compound	symmetry	theory	result
RhPt6Au	C2/m	r2SCAN meta-GGA	unit cell volume 246.9 Å³; number of formula units Z 2
As2NbPTa2	Pm	DFT (PBEsol)	unit cell volume (6 atoms) 105.6 Å³; volume per atom 17.60 Å³
rock salt columbium carbide	-	DFT-LDA	unit cell volume 86.91 Å³; number of formula units Z 4
BP	P63/mmc	r2SCAN+rVV10	unit cell volume 65.12 Å³; number of atoms in the cell 4
InMg5O30RhSn11	Cm	HSE06 hybrid DFT	unit cell volume (Z = 2) 1246 Å³
HfMoN3Nb	P312	HSE06 hybrid DFT	unit cell volume (12 atoms) 128.7 Å³
Pd14ScTa	P4/mmm	r2SCAN meta-GGA	unit cell volume (16 atoms) 243.2 Å³
Ga2SeTe	R3m	DFT-LDA	unit cell volume (hexagonal axes, 12 atoms) 313.0 Å³
Mo2S6Ti	P-31m	r2SCAN+rVV10	unit cell volume 163.0 Å³; number of atoms in the cell 9
Ba4S3Se5V2	P1	DFT (PBEsol)	unit cell volume 391.3 Å³; number of formula units Z 1; volume per atom 27.95 Å³
TiBr2 (titanium(II) bromide)	P-3m1	optB88-vdW	unit cell volume (Z = 1) 75.09 Å³; volume per atom 25.03 Å³
CaCs2S2	Ibam	optB88-vdW	unit cell volume (20 atoms) 755.2 Å³